First-principles data

LaMg3 (Fm-3m); DFT-r2SCAN; resistivity ρ at 300 K: 20.0 uOhm cm
trigonal lithium rhenium bromide (Li2ReBr6) (P-31m, no. 162); DFT (LDA) (remark: not the ground state); mean atomic volume: 23.3 Å^3/atom
O4SiZn2-II, fluorine dopant on an oxygen site, Δμ at the growth limit of lowest defect ΔH_f; r²SCAN with HSE06 band edges (remark: further charges may be stable); energy of formation for net charge +1 with the electron chemical potential at the VBM: -2.48 eV; energy of formation for net charge -1 with the electron chemical potential at the VBM: 6.82 eV
Co2AlGe (Fm-3m); DFT-r2SCAN; magnetization: 0.34 T; spin polarisation at the Fermi level: 43 %
tetragonal gold indium antimonide (Au2In3Sb) (P-4m2, no. 115); DFT-PBEsol; lowest optical phonon frequency at Γ (imaginary shown as negative): 45.52 1/cm; phonon-induced electrical resistivity parallel to the basal plane at 300 K: 20.45 uOhm cm; c-axis resistivity due to electron-phonon scattering at 300 K: 24.88 uOhm cm; electron-phonon coupling constant λ: 0.629; conduction-electron mean free path at 300 K: 6.893 nm
tetragonal intermetallic V4Fe3Co (P4/mmm, no. 123); DFT-r2SCAN; magnetic moment: 0.01 μB/atom
ilmenite MgO3Sn; G₀W₀@r²SCAN; computed minimum direct G0W0 band gap without excitonic effects: 5.59 eV
trigonal Br2ClK3 (P-3m1, no. 164), under 1.5 GPa; DFT-HSE06; computed direct gap E_g,dir: 5.949 eV